Calculated properties

Crystal  Space group  Theory  TCR at 300 K [% per K]  Volume resistivity at 77 K [uOhm cm]  300 K resistivity of a 8 nm line along the most conductive of the three axes [uOhm cm]  Current-weighted MFP at 300 K [nm]  Drude relaxation time at 300 K [fs]  κ_el at 300 K from the Wiedemann–Franz relation [W/(m·K)]
SrSi6  Cmcm, No. 63  DFT (r2SCAN)  0.39  3.1  13  9.2  10  33
InLa2Ge2  P4/mbm, No. 127  DFT (r2SCAN)  0.35  13  49  4.1  7.7  12